- K3Ni2O6Sb (C2/m): r²SCAN+U E_hull 8 meV atom⁻¹, ρ_calc 4.89 g/cc, energy of formation including the spin-orbit interaction -1.610 eV per atom